r2SCAN, against HSE06's band edges gives Be replacing Se in monoclinic Bi3FO14Se5 (space group P21, no. 4) a position of the defect's donor level below E_CBM of 3.26 eV, an acceptor transition level relative to the valence band maximum of 1.63 eV and a deepest defect level measured from the nearest band edge of 1.63 eV.